{"formula": "chalcopyrite GaCuSe2", "sg": "I-42d", "xc": "DFT-PBEsol", "unit cell volume (Z = 4) [Å³]": 347.4, "volume per atom [Å³]": 21.72}
{"formula": "Cd4SSeTe2", "sg": "I-42m", "xc": "vdW-DF-C09", "volume of the unit cell [Å³]": 492.4, "number of formula units Z": 2}
{"formula": "Ga3N2P", "sg": "Cmc21", "xc": "DFT (r2SCAN)", "volume of the conventional unit cell [Å³]": 332.4, "number of atoms in the cell": 24, "volume per atom [Å³]": 13.85}
{"formula": "Zn8S3SeTe4", "sg": "P3m1", "xc": "DFT (r2SCAN)", "cell volume V [Å³]": 390.2, "number of formula units Z": 1}
{"formula": "NaCl-type YSe", "xc": "WC", "cell volume [Å³]": 184.4, "number of formula units Z": 4, "volume per atom [Å³]": 23.05}
{"formula": "U2Ni2In", "sg": "P4/mbm", "xc": "MACE-MPA-0 (machine-learned potential)", "cell volume V (Z = 2) [Å³]": 184.9}
{"formula": "Ga3ZnTi4", "sg": "Fmmm", "xc": "DFT (r2SCAN)", "unit cell volume [Å³]": 491.5, "number of formula units Z": 4}
{"formula": "Sc6Sb3AsSe2", "sg": "C2/m", "xc": "DFT (r2SCAN)", "unit-cell volume (Z = 2) [Å³]": 548.6, "volume per atom [Å³]": 22.86}
{"formula": "Ga2Sc4O9", "sg": "P21/c", "xc": "DFT (r2SCAN)", "volume of the conventional unit cell [Å³]": 709.8, "number of atoms in the cell": 60}
{"formula": "Pb2BaF6", "sg": "I4/mmm", "xc": "DFT (r2SCAN)", "cell volume [Å³]": 325.8, "number of formula units Z": 2}
{"formula": "LiBiCl6", "sg": "P312", "xc": "DFT-PBEsol", "unit cell volume (8 atoms) [Å³]": 195.3}
{"formula": "GaInSb2", "sg": "P3m1", "xc": "PET-OMat-S (machine-learned potential)", "unit cell volume [Å³]": 133.5, "number of formula units Z": 1}